DFT results

| formula | symmetry | functional | Fröhlich coupling constant α for electrons | mean LO phonon frequency ωLO [meV] |
|---|---|---|---|---|
| Sc4Ti3O12 | P-1, #2 | DFT (r2SCAN) | 6.54 | 82 |